Calculated properties

W₀.₆₁Si₀.₃₉ metallic glass
functional: r²SCAN
remark: a learned potential made the glass; this method failed its lab check
total thermal conductivity at 100 K: 1.70 W/m-K
total thermal conductivity at 150 K: 2.40 W/m-K
total thermal conductivity at 200 K: 3.09 W/m-K
total thermal conductivity at 250 K: 3.77 W/m-K
total thermal conductivity at 400 K: 5.82 W/m-K
total thermal conductivity at 500 K: 7.19 W/m-K

Zr₀.₅₁Si₀.₂₈Ti₀.₁₆P₀.₀₅ metallic glass
functional: r²SCAN
remark: a learned potential made the glass; this method failed its lab check
total thermal conductivity at 600 K: 7.76 W/m-K

a-W-B-N (20 at.% B and 20 at.% N, balance W)
functional: r²SCAN
remark: a learned potential made the glass; this method failed its lab check
total thermal conductivity at 100 K: 1.63 W/m-K
total thermal conductivity at 150 K: 2.29 W/m-K
total thermal conductivity at 200 K: 2.93 W/m-K
total thermal conductivity at 250 K: 3.55 W/m-K
total thermal conductivity at 400 K: 5.40 W/m-K
total thermal conductivity at 500 K: 6.66 W/m-K

a-Mo-Si (40 at.% Si, balance Mo)
functional: r²SCAN
remark: a learned potential made the glass; this method failed its lab check
total thermal conductivity at 600 K: 9.40 W/m-K

amorphous W68Y20Al12
functional: r²SCAN
remark: a learned potential made the glass; the alloy has partly unmixed; this method failed its lab check
total thermal conductivity at 600 K: 8.83 W/m-K

Zr₀.₇₉Si₀.₂₁ metallic glass
functional: r²SCAN
remark: a learned potential made the glass; this method failed its lab check
total thermal conductivity at 100 K: 1.80 W/m-K
total thermal conductivity at 150 K: 2.53 W/m-K
total thermal conductivity at 200 K: 3.24 W/m-K
total thermal conductivity at 250 K: 3.94 W/m-K
total thermal conductivity at 400 K: 6.05 W/m-K
total thermal conductivity at 500 K: 7.48 W/m-K